Calculated properties

Crystal & Space group & Theory & Result \\
\hline
VTcBr6 & P42/m & r²SCAN+U+rVV10 & conventional cell volume (Z = 2) 477.4 Å³ \\
In$_4$Ni$_4$Co$_4$ZrHf$_3$ & P-43m & r2SCAN & conventional cell volume 246.4 Å³; number of formula units Z 1 \\
zinc-blende InSb & F-43m & r²SCANh & conventional cell volume (Z = 4) 278.8 Å³ \\
HgS & P3m1 & PBEsol & conventional cell volume 1019 Å³; number of formula units Z 20 \\
Cu$_4$SrSb$_3$ & P4/mmm & r2SCAN & conventional cell volume 167.7 Å³; number of atoms in the cell 8 \\
PdCuCl$_4$ & C2/m & r²SCAN+U+rVV10 & conventional cell volume (Z = 2) 288.2 Å³ \\
HgGa4As4Se & R3m & PBEsol & conventional cell volume (hexagonal axes) 712.5 Å³; number of formula units Z 3 \\
Sr$_3$Bi$_3$Ge$_3$O$_2$H$_2$Se$_9$F & C2/m & r²SCAN+rVV10 & conventional cell volume 2193 Å³; number of atoms in the cell 92; volume per atom 23.84 Å³ \\
AlRh$_6$Mo & P4/mmm & PET-OMAD-S (machine-learned potential) & conventional cell volume 108.8 Å³; number of atoms in the cell 8 \\
Ir$_2$YP$_2$ & P4/nmm & r2SCAN & conventional cell volume (Z = 2) 160.5 Å³ \\
SnPt$_2$Sr$_2$ & C2/c & r2SCAN & conventional cell volume (Z = 4) 501.4 Å³ \\
Ru$_3$Ta$_4$ & P6/mmm & optB86b-vdW & conventional cell volume 114.0 Å³; number of formula units Z 1 \\
antiperovskite AlSc$_3$C & - & LDA & conventional cell volume 87.01 Å³; number of atoms in the cell 5 \\
InPd$_2$Au$_2$ & C2/m & PBEsol & conventional cell volume 164.7 Å³; number of formula units Z 2 \\
FeCoNi2B4 & Pm & PBEsol & conventional cell volume (8 atoms) 61.89 Å³ \\
Ni$_4$FeMn$_3$ & P2/m & PBEsol & conventional cell volume (Z = 1) 92.42 Å³; volume per atom 11.55 Å³ \\